DFT results

CsZn2P2 (I4/mmm, no. 139), spin-orbit: if heavy / DFT (r2SCAN) / line resistivity at 8 nm linewidth and 300 K (square cross-section, r2SCAN with any spin-orbit coupling correction): 37.5 μΩ cm
MgZr2N3 (P-3m1, no. 164), spin-orbit: if heavy / DFT (r2SCAN) / line resistivity at 8 nm linewidth and 300 K (square cross-section, r2SCAN with any spin-orbit coupling correction): 62.1 μΩ cm
NdCoSi2 (Cmcm) / DFT (r2SCAN) / line resistivity at 8 nm linewidth and 300 K (square cross-section, r2SCAN with any spin-orbit coupling correction): 29.1 μΩ cm / electron Drude lifetime τD at T = 300 K from r2SCAN, with spin–orbit correction if any: 7.3 fs / phonon-limited resistivity at 77 K from the Ziman formula (r2SCAN, including any spin-orbit correction): 5.54 μΩ cm / plasma frequency (r2SCAN, with any SOC correction): 4.40 eV / r2SCAN phonon-limited temperature coefficient of resistivity α at 300 K with any correction for spin-orbit coupling: 0.367 % per K / resistivity anisotropy ρ_max/ρ_min (r2SCAN, with any spin-orbit correction): 4.75
rock-salt YAs (Fm-3m, no. 225) / DFT (r2SCAN) / line resistivity at 8 nm linewidth and 300 K (square cross-section, r2SCAN with any spin-orbit coupling correction): 139.4 μΩ cm / electron Drude lifetime τD at T = 300 K from r2SCAN, with spin–orbit correction if any: 43.1 fs / phonon-limited resistivity at 77 K from the Ziman formula (r2SCAN, including any spin-orbit correction): 4.72 μΩ cm / Drude plasma frequency calculated with r2SCAN: 1.72 eV / r2SCAN phonon-limited temperature coefficient of resistivity α at 300 K with any correction for spin-orbit coupling: 0.372 % per K / resistivity anisotropy ρ_max/ρ_min (r2SCAN, with any spin-orbit correction): 1.00